Computed values

1. triclinic Cu1 H10 O16 P4 (space group P-1): r²SCAN+rVV10 energy above the hull (EAH) 0.0 meV/atom, crystal binding energy relative to isolated atoms 4.47 eV/atom, ρ_calc 2.64 g/cm3
2. SrIn(BO3)2 (space group R-3): r2SCAN meta-GGA calculated band gap in the semiconducting spin channel 5.04 eV